DFT results

rhombohedral MoSTe in R3m, No. 160 by DFT-LDA -> volume of the conventional unit cell (hexagonal axes) 180.7 Å³, number of formula units Z 3
Ca2SnGeTe4 in Pm by r2SCAN+rVV10 -> volume of the conventional unit cell (8 atoms) 250.1 Å³, volume per atom 31.26 Å³
monoclinic AuClF in C2/c, No. 15 by vdW-DF3-opt2 -> volume of the conventional unit cell (Z = 4) 239.2 Å³, volume per atom 19.93 Å³
rhombohedral Ti2OsPt3Zn2 in R3m, No. 160 by r²SCAN -> volume of the conventional unit cell (hexagonal axes) 351.6 Å³, number of atoms in the cell 24
Ag2TeI4 in P42/mnm by r²SCAN -> volume of the conventional unit cell (Z = 2) 599.2 Å³
orthorhombic NaCu2SnF8 in Cmmm, No. 65 by r2SCAN+U -> volume of the conventional unit cell (24 atoms) 318.2 Å³
tetragonal V3W13SnAs in I4mm, No. 107 by r²SCAN -> volume of the conventional unit cell 580.0 Å³, number of atoms in the cell 36, volume per atom 16.11 Å³
rhombohedral B4C in R-3m, No. 166 by revTPSS -> volume of the conventional unit cell (hexagonal axes, 45 atoms) 330.3 Å³
monoclinic CsCuO2 in C2/c, No. 15 by r2SCAN+U -> volume of the conventional unit cell (16 atoms) 351.4 Å³, volume per atom 21.96 Å³
cubic NbTa in Pm-3m, No. 221 by GGA-PBEsol -> volume of the conventional unit cell (2 atoms) 35.22 Å³
NiGaTe2 in I-42d by r2SCAN+rVV10 -> volume of the conventional unit cell (Z = 4) 411.2 Å³
monoclinic GdIn2O4 in P2_1/m, No. 11 by r²SCAN -> volume of the conventional unit cell (70 atoms) 1049 Å³, volume per atom 14.98 Å³
trigonal Rb3NaZn2H8 in P-3m1, No. 164 by r²SCAN -> volume of the conventional unit cell 238.0 Å³, number of formula units Z 1, volume per atom 17.00 Å³
ZnMoN2 in P63/mmc by r²SCAN -> volume of the conventional unit cell 78.16 Å³, number of atoms in the cell 8
BaCrTeO6 in C2 by r²SCAN -> volume of the conventional unit cell 265.7 Å³, number of atoms in the cell 18
trigonal Mn2Ni3In in P-3m1, No. 164 by r²SCAN -> volume of the conventional unit cell (Z = 2) 159.4 Å³
hexagonal ZrNb2N3 in P-6m2, No. 187 by GAM -> volume of the conventional unit cell 134.5 Å³, number of atoms in the cell 12, volume per atom 11.20 Å³
tetragonal Bi2VPO8 in I-4, No. 82 by GGA-PBE -> volume of the conventional unit cell 303.2 Å³, number of atoms in the cell 24, volume per atom 12.63 Å³
C15 NbCo2 in Fd-3m by optB88-vdW -> volume of the conventional unit cell (24 atoms) 303.1 Å³
tetragonal SrNi2B2O6 in I4/mcm, No. 140 by PBE+U -> volume of the conventional unit cell (44 atoms) 557.9 Å³
Co14RhIr in P4/mmm by r²SCAN -> volume of the conventional unit cell (Z = 1) 182.6 Å³, volume per atom 11.41 Å³
monoclinic MgSi in P2_1/m, No. 11 by r²SCAN -> volume of the conventional unit cell 226.9 Å³, number of formula units Z 6
hexagonal TiSiC2 in P6_3mc, No. 186 by GGA-PBEsol -> volume of the conventional unit cell (Z = 2) 92.96 Å³
hexagonal CrN in P6_3mc, No. 186 by GGA-PBEsol -> volume of the conventional unit cell 126.0 Å³, number of atoms in the cell 16, volume per atom 7.875 Å³
triclinic BiSnGeO5 in P1, No. 1 by r2SCAN+rVV10 -> volume of the conventional unit cell 803.8 Å³, number of formula units Z 8
tetragonal LaTaO4 in P-4m2, No. 115 by GGA-PBE -> volume of the conventional unit cell 76.65 Å³, number of atoms in the cell 6, volume per atom 12.78 Å³
trigonal CrTiTaN3 in P3m1, No. 156 by GGA-PBE (remark: doubtful) -> volume of the conventional unit cell (12 atoms) 115.4 Å³
monoclinic Ge5C in P2_1, No. 4 by r²SCAN -> volume of the conventional unit cell (Z = 2) 208.6 Å³
cubic K4ICl3 in Pm-3m, No. 221 by GGA-PBEsol -> volume of the conventional unit cell (8 atoms) 274.7 Å³, volume per atom 34.34 Å³
monoclinic Si7C in Pm, No. 6 by PET-OMat-S (machine-learned potential) -> volume of the conventional unit cell 139.9 Å³, number of formula units Z 1, volume per atom 17.49 Å³
Ti4Ga2AlGe5 in I-4m2 by r²SCAN -> volume of the conventional unit cell (Z = 2) 381.8 Å³, volume per atom 15.91 Å³
trigonal Ba3SrBi2O9 in P-3m1, No. 164 by r²SCAN -> volume of the conventional unit cell (15 atoms) 249.3 Å³, volume per atom 16.62 Å³